DFT results

## trigonal Cs1 H8 Rb3 Zn2 (space group #164)
DFT-r2SCAN results
mean Bader basin volume (Cs): 40.9 Å³
mean Bader basin volume (Rb): 29.9 Å³
mean Bader basin volume (Zn): 18.1 Å³
mean Bader basin volume (H): 14.2 Å³